Calculated properties

## Al2 As1 Ga3 N4 (#160)
DFT (r2SCAN) results
remark: doubtful
density of states within about 0.2 eV of the Fermi energy: 0.130 states/eV per atom

## rubidium calcium indium chloride RbCaInCl6 (#163)
r²SCAN+rVV10 results
Bader partial charge averaged over Rb sites: 0.89 e
Bader partial charge averaged over Ca sites: 1.60 e
Bader partial charge averaged over In sites: 1.76 e
Bader partial charge averaged over Cl sites: -0.71 e